First-principles data

YB (R-3m, #166) / r²SCAN+D4 / conventional cell volume (hexagonal axes, Z = 6): 204.7 Å³